GGA-PBEsol run on CaMgPt2Al (space group I-4m2) finished: cell volume = 192.2 Å³, number of atoms in the cell = 10
HSE run on PbHg2ZnS4 (space group R3m) finished: cell volume (hexagonal axes, 24 atoms) = 634.0 Å³, volume per atom = 26.42 Å³
r²SCAN run on WAl (space group Fd-3m) finished: cell volume (16 atoms) = 240.6 Å³
rVV10 run on VWSe3Te (space group P3m1) finished: cell volume (6 atoms) = 134.9 Å³